DFT results

the SiGe (Ge fraction 0.25)/SiGe (Ge fraction 0.5) heterojunction, (001) orientation, at the in-plane lattice constant of Si₀.₅Ge₀.₅ was studied in HSE06+SOC, where its conduction band offset (Si₀.₅Ge₀.₅ relative to Si₀.₇₅Ge₀.₂₅) equals 0.241 eV, its valence band offset (Si₀.₇₅Ge₀.₂₅ relative to Si₀.₅Ge₀.₅) equals -0.142 eV, its calculated band gap of Si₀.₇₅Ge₀.₂₅ equals 0.869 eV and its calculated band gap of Si₀.₅Ge₀.₅ equals 0.968 eV.
Zr replacing La in Ca₄LaO₁₀B₃ [Cm, No. 8] (in the growth limit that most favours this defect) was studied in r²SCAN with HSE06 band edges (remark: further charges may be stable), where its defect formation energy at the valence band maximum (q = +1) equals -2.98 eV.
Within r2SCAN, the (0001) facet of ordered W₀.₈₇₅Mo₀.₁₂₅ [R3̄m, No. 166] is found to have a surface energy of 3.7 J/m2.
Sr2Y2Si2O [I4/mmm] was studied in HSE06, where its calculated electronic band gap equals 0.0 eV.
BiCeLiS₄ [Imma, No. 74] was studied in r²SCAN+rVV10, where its b-axis electron effective mass equals 16 m_0.
Mg2Ge3S3Se2 [R-3m] was studied in PBEsol (remark: doubtful), where its total (electronic + ionic) dielectric constant equals 187.
InAuAg₂ [I4/mmm, No. 139] was studied in r2SCAN, where its DOS at the Fermi level equals 0.27 per eV per atom.
Ga₄BN₄Sb [R3m, No. 160] was studied in PBEsol, where its DOS near EF (about ±0.2 eV) equals 0.094 states/eV per atom.